formula & method & shear modulus × atomic spacing / surface energy (RPA) \\
\hline
AlB2-type yttrium diboride & derived from r2SCAN, and from the RPA on the lowest face (on RPBE's orbitals, with r2SCAN's relaxation) & 18.1 \\